Simulation summary

Task: estimate the DFT-r2SCAN result for SbO₅As (#15).
Answer: isochoric heat capacity (50 K) 17.5 J/(mol K), isochoric heat capacity (100 K) 49.7 J/(mol K), isochoric heat capacity (200 K) 95.9 J/(mol K), isochoric heat capacity (298 K) 123.2 J/(mol K), isochoric heat capacity (600 K) 156.1 J/(mol K) and isochoric heat capacity (1000 K) 167.3 J/(mol K)

Q: What does PBEsol+DMFT give for MoCo (R-3m) (remark: not the ground state)?
A: The electronic heat capacity coefficient γ is 9.200 mJ/(mol K²).

Task: estimate the DFT-r2SCAN result for the Y-Cu-In compound Y₂Cu₂In (#65).
Answer: energy above hull 0.0 meV/atom, cohesive energy 4.12 eV/atom, states at Fermi level 0.68 per eV per atom, unenhanced Sommerfeld coefficient 8.05 mJ/(mol K²) and density 6.52 g/cm³

Task: estimate the DFT-r2SCAN result for the Ta-Ni-Ru compound Ta₂NiRu (#139).
Answer: energy above hull 112 meV/atom, cohesive energy 6.96 eV/atom, states at Fermi level 0.63 per eV per atom, unenhanced Sommerfeld coefficient 5.92 mJ/(mol K²), density 14.53 g/cm³ and formation energy with spin-orbit coupling -0.255 eV/atom